## tetragonal PaRb2I2Cl4 (I4/mmm)
r²SCAN+rVV10 results
conventional cell volume: 651.2 Å³
number of formula units Z: 2

## monoclinic AuPS2 (Cm)
r²SCAN+D3(BJ) results
unit cell volume: 172.7 Å³
number of formula units Z: 2

## cubic Pd6ZrLi (Fm-3m)
r2SCAN results
volume of the unit cell: 490.6 Å³
number of atoms in the cell: 32

## orthorhombic B3P2Sb (Imm2)
PET-MAD-S 1.6 (machine-learned potential) results
unit-cell volume (Z = 2): 162.0 Å³